PBE0 gives CsKLi2Sn2S4 (Cm, No. 8) a theoretical band gap Eg of 2.80 eV. GW (G0W0 from r²SCAN) gives Ga2S2Se (I4_1md, No. 109) a theoretical band gap Eg of 3.96 eV. r²SCAN gives ErRuGe (erbium ruthenium germanide) (Pnma, No. 62) (remark: 4f levels left out) a theoretical band gap Eg of 0.00 eV. HSE06 gives Hf6SnBi2 (P-62m) (-1.5% uniaxial strain along [0001]) a theoretical band gap Eg of 0.00 eV.